Computed values

crystal & space group & theory & remark & result \\
\hline
Mn2MoAs2 & C2/m, no. 12 & r²SCAN+rVV10 & - & volume of the conventional unit cell 315.4 Å³; number of atoms in the cell 20 \\
B2 TiCo & - & PW91 & - & unit cell volume (Z = 1) 26.41 Å³; volume per atom 13.21 Å³ \\
Mg3ScGaO6 & R3m & DFT-LDA & - & volume of the conventional unit cell (hexagonal axes, Z = 3) 368.3 Å³; volume per atom 11.16 Å³ \\
SnSrF6 & Fm-3m, no. 225 & SevenNet-0 (machine-learned potential) & - & unit cell volume 684.9 Å³; number of atoms in the cell 32; volume per atom 21.40 Å³ \\
ZnSnAsP & Cc & r²SCAN+rVV10 & - & volume of the unit cell (Z = 4) 377.8 Å³; volume per atom 23.61 Å³ \\
InAgO & Cmme & BLYP & doubtful: it relaxed to a cell whose proportions differ from the given one's by over 8% & cell volume V (12 atoms) 278.3 Å³ \\
AuLiB2C2 & P-3m1, no. 164 & PET-OMat-S (machine-learned potential) & - & unit-cell volume 64.92 Å³; number of formula units Z 1 \\
HgAl4As4Se & R3m & PET-OMat-S (machine-learned potential) & - & unit-cell volume (hexagonal axes) 740.8 Å³; number of formula units Z 3 \\
ordered PbSnSe0.5S1.5 & Cmmm, no. 65 & HSE & - & volume of the conventional unit cell 419.0 Å³; number of atoms in the cell 16 \\
NbRh & P4/mmm & r²SCAN & - & conventional cell volume (Z = 1) 31.27 Å³; volume per atom 15.64 Å³ \\
Ga6P7H3 & R3, no. 146 & r²SCAN & - & unit cell volume (hexagonal axes, 48 atoms) 874.6 Å³; volume per atom 18.22 Å³ \\
SnAl5Ru6 & Cmmm, no. 65 & r²SCAN & - & volume of the conventional unit cell (24 atoms) 331.5 Å³ \\